First-principles data

| Crystal | Space group | System | Theory | Remark | Result |
|---|---|---|---|---|---|
| Er2O2S | P-3m1 | electrons | hybrid DFT (HSE06) | - | (S²σ/τ)_max at T = 300 K 8.5 ×10¹⁰ W/(m K² s); (S²σ/τ)_max at T = 600 K 25 ×10¹⁰ W/(m K² s); (S²σ/τ)_max at T = 900 K 46 ×10¹⁰ W/(m K² s) |
| orthorhombic CsAgBr$_{2}$ | No. 63 | p-type conduction | r2SCAN + spin-orbit coupling | - | (S²σ/τ)_max at T = 300 K 21 ×10¹⁰ W/(m K² s); (S²σ/τ)_max at T = 600 K 40 ×10¹⁰ W/(m K² s); (S²σ/τ)_max at T = 900 K 54 ×10¹⁰ W/(m K² s) |
| trigonal Sr$_{3}$Al$_{3}$Ge$_{2}$SbO$_{14}$ | No. 150 | electrons in the conduction band | r2SCAN + spin-orbit coupling | - | (S²σ/τ)_max at T = 300 K 2.7 ×10¹⁰ W/(m K² s); (S²σ/τ)_max at T = 600 K 7.5 ×10¹⁰ W/(m K² s); (S²σ/τ)_max at T = 900 K 13 ×10¹⁰ W/(m K² s) |
| tetragonal MgZn$_{2}$BeO$_{4}$ | No. 121 | electrons in the conduction band | r2SCAN + spin-orbit coupling | - | (S²σ/τ)_max at T = 300 K 2.3 ×10¹⁰ W/(m K² s); (S²σ/τ)_max at T = 600 K 6.5 ×10¹⁰ W/(m K² s); (S²σ/τ)_max at T = 900 K 12 ×10¹⁰ W/(m K² s) |
| monoclinic AuInS | No. 14 | p-type conduction | r2SCAN + spin-orbit coupling | The undoped crystal's own electrons and holes change the coefficient by 10 μV/K or more up to 10¹⁸ per cm³ at 900 K, and the second set's often at heavier doping and lower temperature too. Those values hang on the gap, and on giving electrons and holes the same relaxation time. r2SCAN usually makes a gap too narrow. HSE06 gives these bands a gap of 1.37 eV | (S²σ/τ)_max at T = 300 K 20 ×10¹⁰ W/(m K² s); (S²σ/τ)_max at T = 600 K 47 ×10¹⁰ W/(m K² s); (S²σ/τ)_max at T = 900 K 63 ×10¹⁰ W/(m K² s) |
| orthorhombic RbAuO$_{2}$ | No. 63 | p-type conduction | HSE06 + spin-orbit coupling | - | (S²σ/τ)_max at T = 300 K 21 ×10¹⁰ W/(m K² s); (S²σ/τ)_max at T = 600 K 41 ×10¹⁰ W/(m K² s); (S²σ/τ)_max at T = 900 K 53 ×10¹⁰ W/(m K² s) |
| cubic Ba$_{2}$MgSeO$_{6}$ | No. 225 | electrons in the conduction band | HSE06 + spin-orbit coupling | - | (S²σ/τ)_max at T = 300 K 2.4 ×10¹⁰ W/(m K² s); (S²σ/τ)_max at T = 600 K 6.6 ×10¹⁰ W/(m K² s); (S²σ/τ)_max at T = 900 K 12 ×10¹⁰ W/(m K² s) |
| hexagonal Ba$_{3}$Sr$_{3}$As$_{4}$P$_{2}$ | No. 189 | electrons in the conduction band | HSE06 + spin-orbit coupling | - | (S²σ/τ)_max at T = 300 K 5.4 ×10¹⁰ W/(m K² s); (S²σ/τ)_max at T = 600 K 18 ×10¹⁰ W/(m K² s); (S²σ/τ)_max at T = 900 K 37 ×10¹⁰ W/(m K² s) |
| In2MoO6 | P42/mnm | holes | HSE06 + spin-orbit coupling | - | (S²σ/τ)_max at T = 300 K 5.2 ×10¹⁰ W/(m K² s); (S²σ/τ)_max at T = 600 K 14 ×10¹⁰ W/(m K² s); (S²σ/τ)_max at T = 900 K 23 ×10¹⁰ W/(m K² s) |
| Ca(OH)2 | C2/c | holes | r2SCAN + spin-orbit coupling | - | (S²σ/τ)_max at T = 300 K 11 ×10¹⁰ W/(m K² s); (S²σ/τ)_max at T = 600 K 19 ×10¹⁰ W/(m K² s); (S²σ/τ)_max at T = 900 K 21 ×10¹⁰ W/(m K² s) |
| monoclinic Au$_{3}$P$_{11}$ | No. 8 | p-type conduction | r2SCAN + spin-orbit coupling | The undoped crystal's own electrons and holes change the coefficient by 10 μV/K or more up to 10¹⁸ per cm³ at 900 K, and the second set's often at heavier doping and lower temperature too. Those values hang on the gap, and on giving electrons and holes the same relaxation time. r2SCAN usually makes a gap too narrow. HSE06 gives these bands a gap of 1.06 eV | (S²σ/τ)_max at T = 300 K 3.0 ×10¹⁰ W/(m K² s); (S²σ/τ)_max at T = 600 K 11 ×10¹⁰ W/(m K² s); (S²σ/τ)_max at T = 900 K 22 ×10¹⁰ W/(m K² s) |
| orthorhombic LiNb$_{3}$O$_{8}$ (lithium triniobate) | No. 63 | p-type conduction | HSE06 + spin-orbit coupling | The holes are so heavy that they may hop rather than move in bands, which the calculation assumes | (S²σ/τ)_max at T = 300 K 10 ×10¹⁰ W/(m K² s); (S²σ/τ)_max at T = 600 K 16 ×10¹⁰ W/(m K² s); (S²σ/τ)_max at T = 900 K 18 ×10¹⁰ W/(m K² s) |
| Sb2AsS2 | C2/m | electrons | r2SCAN + spin-orbit coupling | The undoped crystal's own electrons and holes change the coefficient by 10 μV/K or more up to 10¹⁸ per cm³ at 600 K and up to 10¹⁹ at 900 K, and the second set's often at heavier doping and lower temperature too. Those values hang on the gap, and on giving electrons and holes the same relaxation time. r2SCAN usually makes a gap too narrow. HSE06 gives these bands a gap of 0.59 eV | maximum S²σ/τ at 300 K for abs(S) ≥ 100 μV/K 4.9 ×10¹⁰ W/(m K² s); maximum S²σ/τ at 600 K for abs(S) ≥ 100 μV/K 16 ×10¹⁰ W/(m K² s); maximum S²σ/τ at 900 K for abs(S) ≥ 100 μV/K 54 ×10¹⁰ W/(m K² s) |
| monoclinic CuBS$_{2}$ | No. 4 | electrons in the conduction band | HSE06 + spin-orbit coupling | - | (S²σ/τ)_max at T = 300 K 15 ×10¹⁰ W/(m K² s); (S²σ/τ)_max at T = 600 K 31 ×10¹⁰ W/(m K² s); (S²σ/τ)_max at T = 900 K 44 ×10¹⁰ W/(m K² s) |
| Cd2Os(CN)6 | P-31m | p-type carriers | r2SCAN + spin-orbit coupling | - | (S²σ/τ)_max at T = 300 K 4.2 ×10¹⁰ W/(m K² s); (S²σ/τ)_max at T = 600 K 9.4 ×10¹⁰ W/(m K² s); (S²σ/τ)_max at T = 900 K 11 ×10¹⁰ W/(m K² s) |
| rhombohedral ordered Mg$_{0.5}$Hg$_{0.5}$Te | No. 160 | electrons in the conduction band | r2SCAN + spin-orbit coupling | The undoped crystal's own electrons and holes change the coefficient by 10 μV/K or more up to 10¹⁸ per cm³ at 900 K, and the second set's often at heavier doping and lower temperature too. Those values hang on the gap, and on giving electrons and holes the same relaxation time. r2SCAN usually makes a gap too narrow. HSE06 gives these bands a gap of 0.74 eV | (S²σ/τ)_max at T = 300 K 0.98 ×10¹⁰ W/(m K² s); (S²σ/τ)_max at T = 600 K 2.7 ×10¹⁰ W/(m K² s); (S²σ/τ)_max at T = 900 K 5.2 ×10¹⁰ W/(m K² s) |
| cubic LiInRh$_{4}$O$_{8}$ | No. 216 | p-type conduction | HSE06 + spin-orbit coupling | - | (S²σ/τ)_max at T = 300 K 27 ×10¹⁰ W/(m K² s); (S²σ/τ)_max at T = 600 K 39 ×10¹⁰ W/(m K² s); (S²σ/τ)_max at T = 900 K 39 ×10¹⁰ W/(m K² s) |
| monoclinic BiCdS$_{2}$Br | No. 12 | p-type conduction | HSE06 + spin-orbit coupling | - | (S²σ/τ)_max at T = 300 K 19 ×10¹⁰ W/(m K² s); (S²σ/τ)_max at T = 600 K 36 ×10¹⁰ W/(m K² s); (S²σ/τ)_max at T = 900 K 51 ×10¹⁰ W/(m K² s) |
| triclinic C$_{4}$H$_{8}$Li$_{2}$O$_{8}$ | No. 2 | electrons in the conduction band | HSE06 + spin-orbit coupling | - | (S²σ/τ)_max at T = 300 K 6.1 ×10¹⁰ W/(m K² s); (S²σ/τ)_max at T = 600 K 6.0 ×10¹⁰ W/(m K² s); (S²σ/τ)_max at T = 900 K 5.5 ×10¹⁰ W/(m K² s) |
| Cd4Te2SeS | I-42m | holes | r2SCAN + spin-orbit coupling | The undoped crystal's own electrons and holes change the coefficient by 10 μV/K or more up to 10¹⁸ per cm³ at 900 K, and the second set's often at heavier doping and lower temperature too. Those values hang on the gap, and on giving electrons and holes the same relaxation time. r2SCAN usually makes a gap too narrow. HSE06 gives these bands a gap of 1.16 eV | maximum S²σ/τ at 300 K for abs(S) ≥ 100 μV/K 5.5 ×10¹⁰ W/(m K² s); maximum S²σ/τ at 600 K for abs(S) ≥ 100 μV/K 22 ×10¹⁰ W/(m K² s) |
| CsBrF6 | R-3 | holes | r2SCAN + spin-orbit coupling | The holes are so heavy that they may hop rather than move in bands, which the calculation assumes | (S²σ/τ)_max at T = 300 K 8.3 ×10¹⁰ W/(m K² s); (S²σ/τ)_max at T = 600 K 6.3 ×10¹⁰ W/(m K² s); (S²σ/τ)_max at T = 900 K 4.8 ×10¹⁰ W/(m K² s) |
| β-silver orthovanadate | - | p-type conduction | HSE06 + spin-orbit coupling | - | (S²σ/τ)_max at T = 300 K 18 ×10¹⁰ W/(m K² s); (S²σ/τ)_max at T = 600 K 33 ×10¹⁰ W/(m K² s); (S²σ/τ)_max at T = 900 K 36 ×10¹⁰ W/(m K² s) |
| RbSmS2 | R-3m | electrons | r2SCAN + spin-orbit coupling | - | (S²σ/τ)_max at T = 300 K 12 ×10¹⁰ W/(m K² s); (S²σ/τ)_max at T = 600 K 33 ×10¹⁰ W/(m K² s); (S²σ/τ)_max at T = 900 K 58 ×10¹⁰ W/(m K² s) |
| cubic Ba$_{2}$ZrGeO$_{6}$ | No. 225 | p-type conduction | HSE06 + spin-orbit coupling | - | (S²σ/τ)_max at T = 300 K 36 ×10¹⁰ W/(m K² s); (S²σ/τ)_max at T = 600 K 66 ×10¹⁰ W/(m K² s); (S²σ/τ)_max at T = 900 K 81 ×10¹⁰ W/(m K² s) |